Computed values

Cs2TaOBrCl4 (I4mm) was studied in DFT-r2SCAN, where its average electronic part of the relative permittivity equals 2.759, its zero-frequency electronic refractive index (directional average) equals 1.661 and its signed birefringence (n_ε − n_ω) equals -0.036.
Sc5Pd4Pt5ZnSn4 (R3m) was studied in DFT-r2SCAN, where its atomic volume equals 17.9 Å³/atom.
C15H18Cl2O (C2) was studied in r2SCAN+rVV10, where its density of states effective mass for electrons equals 9.1 m₀, its effective DOS N_c (T = 300 K) equals 6.9e+20 per cm³, its energy of the next conduction band above the lowest one equals 0.01 eV, its effective mass of a hole (m*_h) equals 9.7 m₀, its valence band DOS mass equals 7.8 m₀ and its effective density of states for holes at T = 300 K equals 5.4e+20 per cm³.
barium cobalt niobium oxide (BaCoNb2O8) (P-1) (at 600 K) was studied in r2SCAN+U, where its median velocity of phonons carrying heat along the worst-conducting direction equals 1.3 km s⁻¹ and its median lifetime of heat-carrying phonons along the direction of lowest thermal conductivity equals 1.1 ps.